Calculated properties

Formula  Symmetry  Functional  Result
C8H8O2Te2  No. 2  r2SCAN+D3(BJ)  volume of the conventional unit cell 230.6 Å³; number of atoms in the cell 20; volume per atom 11.53 Å³
dititanium nitride (Ti2N)  No. 141  LDA  unit cell volume 144.6 Å³; number of formula units Z 4
Cu3 F12 Pu1 Rb2  No. 2  r2SCAN+U  unit cell volume 303.8 Å³; number of atoms in the cell 18
Ga4Al2P3SbAs2  Cm  GFN1-xTB (tight binding)  unit-cell volume 558.2 Å³; number of atoms in the cell 24
Hf1 Nb14 Zr1  No. 65  r²SCAN  unit cell volume 593.3 Å³; number of formula units Z 2
Ag1 Ge4 Lu7 O20  No. 1  r²SCAN  cell volume (32 atoms) 444.2 Å³; volume per atom 13.88 Å³
Br1 F2 Pu1  No. 63  r2SCAN+U  volume of the conventional unit cell 305.1 Å³; number of formula units Z 4
Cs1 F6 K1 Zr1  No. 149  PBEsol  unit-cell volume (Z = 1) 206.7 Å³
monazite-type lanthanum vanadate  -  B3LYP  unit cell volume 344.9 Å³; number of atoms in the cell 24
Ag2 Cs1 Rb1 S2  No. 99  PET-MAD-S 1.6 (machine-learned potential)  conventional cell volume 161.5 Å³; number of formula units Z 1
Fe3O4F2  C2/m  r2SCAN+U  unit cell volume (Z = 4) 382.3 Å³
Al2 Fe9 Pt1  No. 164  PET-OMat-S (machine-learned potential)  cell volume V 148.9 Å³; number of atoms in the cell 12; volume per atom 12.41 Å³